{"compound": "CuSnSbO6", "space_group": "P42nm, No. 102", "method": "r2SCAN", "EFG tensor eigenvalue Vzz for Sb [×10²¹ V/m²]": -5.39, "ηQ(Sb)": 0.43, "abs(CQ) for Sb [MHz]": 70.7, "Sb NQR frequency ν_NQR (highest line) [MHz]": 20.5}
{"compound": "Rb2HgSnBr6", "space_group": "R-3, No. 148", "method": "r²SCAN+rVV10", "electron DOS mass mde [m_e]": 0.59, "effective density of states in the conduction band at 300 K [cm⁻³]": 1.1e+19, "energy separation to the next conduction band [eV]": 3.12, "hole effective mass mp* [m_e]": 0.56, "valence band DOS mass [m_e]": 3.0, "effective density of states for holes at T = 300 K [cm⁻³]": 1.3e+20}